Simulation summary

According to RPA@r²SCAN, NbTiSi$_2$ in Immm (remark: doubtful: it includes the strain energy of another functional's geometry) has a formation energy of -0.40 eV per atom.

At the r²SCAN+rVV10 level, Cd$_2$KCsAs$_2$ in P4mm shows a formation energy of -0.55 eV per atom.

At the r²SCAN+U level, Fe$_3$Mn$_3$Te$_2$O$_{16}$ in P1 shows a formation energy of -1.51 eV per atom.

At the r²SCAN+rVV10 level, In$_3$LiK$_2$I$_6$ in C2/m shows a formation energy of -1.00 eV per atom.